Simulation summary

When hole-type charge carriers in CuGaI4 [I-4, no. 82] is calculated with r2SCAN + spin-orbit coupling, the maximum power factor per unit relaxation time (PF/τ) at 300 K is 8.6 ×10¹⁰ W/(m K² s), the maximum power factor per unit relaxation time (PF/τ) at 600 K is 20 ×10¹⁰ W/(m K² s) and the maximum power factor per unit relaxation time (PF/τ) at 900 K is 26 ×10¹⁰ W/(m K² s).
When a Zn dopant on a Co site in CoPt3 [I4/mmm, no. 139] (1 in 8) is calculated with r2SCAN meta-GGA, the substitutional energy is -0.72 eV.
When Cs6WAs4 [P6_3mc, no. 186] is calculated with r2SCAN+rVV10, the E_hull is 0.0 meV atom⁻¹, the cohesion energy is 2.87 eV per atom, the density ρ is 4.69 g/cm3 and the formation energy with SOC is -0.571 eV per atom.
We ran HSEsol on wurtzite-derived orthorhombic zinc tin nitride [Pna2_1, no. 33] and found that its theoretical energy band gap is 1.43 eV.
We ran r2SCAN meta-GGA on Cu2CdGeTeS3 [Cm, no. 8] (at 300 K) and found that its phonon frequency below which 50% of the heat is carried for a grain size of 100 nm is 40 cm^-1 and its phonon frequency below which 90% of the heat is carried for a grain size of 100 nm is 81 cm^-1.
When TlIn2TiBr6 [P-1, no. 2] is calculated with r2SCAN+U+rVV10, the net spin moment is 0.10 μB/atom.
We ran r2SCAN with HSE06 band edges on Mg on the vanadium site in magnesium pyrovanadate [P-1, no. 2] (site 2i at 0.36 0.29 0.86) and found that its zero-phonon line for hole capture in charge state -1 is 2.22 eV.
We ran r2SCAN+rVV10 on I-43d Bi4Ge3O12(100) on Fm-3m PbTe(100) and found that its ideal work of separation is 0.699 J/m^2, its minimum interfacial distance is 2.34 Å and its dipole potential step across the interface is 1.29 eV.
When SrUP2S8 [P4_2/mbc, no. 135] (at 300 K) is calculated with r2SCAN+rVV10, the lattice thermal conductivity along the a axis is 1.4 W/(m·K), the κL along b is 1.4 W/(m·K) and the c-axis phonon thermal conductivity kph is 2.3 W/(m·K).
We ran BEEF-vdW on indium(III) telluride [Cmc2_1, no. 36] (-0.5% biaxial strain in the (001) plane) and found that its theoretical energy band gap is 0.15 eV. Experiment gives unstrained In2Te3 (F-43m) a band gap of 1.0 eV (298 K).
When LuGaO3 [P6_3cm, no. 185] is calculated with HSE06 hybrid DFT, the average volume per atom is 11.9 Å³ per atom.
When Cd2Ga6S11 [C2, no. 5] is calculated with r2SCAN meta-GGA, the average volume per atom is 22.7 Å³ per atom.